compound  symmetry  method  unit cell volume [Å³]  number of atoms in the cell
Zr₃Zn₅  Cmmm, #65  r²SCAN  278.6  16